| crystal | symmetry | functional | remark | result |
|---|---|---|---|---|
| TbSBr | P21/c | r2SCAN+rVV10 | 4f moments left out | net magnetic moment 0.00 μB/formula unit |
| CeHI₂ | P6₃/mmc, #194 | r2SCAN+D3(BJ) | another spin order may be lower | total spin moment 1.0 μB per formula unit |
| Ca₁₅MgBi₈I₈ | Pc, #7 | r2SCAN+rVV10 | - | net magnetic moment 0.00 μB/formula unit |
| cubic Laves phase HfV₂ | - | BLYP | - | total magnetic moment 0.00 μB per formula unit |